Within r2SCAN, LaMg2Ge2 (P4/mmm) is found to have a magnetic moment per formula unit of 0.00 μB.
Within PBEsol, CoFe3MnNi3 (Imm2) (remark: another spin order may be lower) is found to have a net moment per formula unit of 11.46 μB.
CHf2Se (P63/mmc) was studied in r2SCAN, where its total spin moment equals 0.00 μB per formula unit.
AlHf6P2 (P-62c) was studied in r2SCAN+rVV10, where its total magnetic moment per formula unit equals 0.00 μ_B.
V2Cu3Ni3 (Pmmm) was studied in PBEsol (remark: another spin order may be lower), where its magnetic moment equals 4.97 μB/formula unit.
SmIr2Sn2 (I4/mmm) was studied in r2SCAN (remark: another spin order may be lower), where its total magnetic moment per formula unit equals 5.79 μB.
Within TM, BaRhF6 (R-3m) is found to have a total spin moment per formula unit of 1.00 μB.
Within r2SCAN, AsScTi (P4/nmm) is found to have a magnetic moment per formula unit of 0.00 μB.
inverse spinel copper(II) ferrite (Imma) was studied in r2SCANh, where its total magnetic moment equals 1.00 μB per formula unit.
SrHgSi (Imma) was studied in r2SCAN, where its magnetic moment equals 0.00 μB/formula unit.
Within r2SCAN, Heusler Co2MnSn is found to have a total magnetic moment of 5.2 μB per formula unit.
Ag2BeS4Si (Pc) was studied in r2SCAN+rVV10, where its magnetic moment equals 0.00 μB per formula unit.
FeRhSb2Ti2 (R3m) was studied in r2SCAN, where its magnetic moment per formula unit equals 0.00 μB.
AuLuO2 (R-3m) was studied in r2SCAN+rVV10, where its magnetic moment per formula unit equals 0.00 μB.
Ge2LaTc2 (C2/m) was studied in r2SCAN, where its magnetic moment equals 0.00 μB/formula unit.
Within r2SCAN+U, monoclinic copper(II) oxide (C2/c) is found to have a net moment per formula unit of 0.00 μB.
Within r2SCAN, GeLaNNi (P4/nmm) is found to have a total magnetic moment per formula unit of 0.00 μ_B.
Within r2SCAN, B2Be3Mn2 (C2/m) is found to have a total magnetic moment of 0.00 μB/formula unit.
Bi6Cr2O15 (Ccc2) was studied in HSE06, where its total magnetic moment per formula unit equals 0.00 μ_B.
Within r2SCAN, Cs2F7Pa (C2/c) is found to have a magnetic moment of 0.00 μB per formula unit.
CrOF (I4/m) was studied in r2SCAN+rVV10, where its magnetic moment equals 3.0 μB/formula unit.
Within r2SCAN, BiInO8Ta2 (P-1) is found to have a net magnetic moment of 0.00 μB per formula unit.
COTc3 (P-3m1) was studied in PBEsol, where its net magnetic moment equals 0.00 μB per formula unit.
Within r2SCAN, gadolinium hafnate (Gd2Hf2O7) (C2/m) is found to have a net magnetic moment of 0.00 μB/formula unit.